Calculated properties

| formula | symmetry | functional | net magnetic moment μ [μ_B/atom] |
|---|---|---|---|
| Na2V2OS2 | I4/mmm | r2SCAN+rVV10 | 0.00 |